Simulation summary

crystal & space group & functional & remark & result \\
\hline
fluorite-type CoSi$_{2}$ & - & GGA-PBEsol & - & cell volume (Z = 4) 149.9 Å³ \\
Sc2ZrTe4 & C2/m & r²SCAN & - & cell volume (Z = 2) 401.7 Å³ \\
HgGa$_{4}$P$_{4}$Te & R3m & r²SCAN & - & cell volume (hexagonal axes) 678.5 Å³; number of atoms in the cell 30 \\
Ni$_{5}$Sn & Cmmm & MACE-MPA-0 (machine-learned potential) & - & cell volume (12 atoms) 147.1 Å³ \\
NiFe & P4/nmm & GGA-PBEsol & - & cell volume (4 atoms) 43.27 Å³; volume per atom 10.82 Å³ \\
Ir$_{3}$CuSn$_{4}$ & Pmn2$_{1}$ & r²SCAN & - & cell volume 310.1 Å³; number of formula units Z 2 \\
chalcopyrite CdGeP2 & I-42d & rev-vdW-DF2 & - & cell volume (16 atoms) 363.0 Å³ \\
brownmillerite Ca$_{2}$Co$_{2}$O$_{5}$ & Ima2 & r²SCAN & not the ground state; doubtful: the cell's symmetry or starting geometry may have kept it from a lower structure & cell volume 424.4 Å³; number of formula units Z 4; volume per atom 11.79 Å³ \\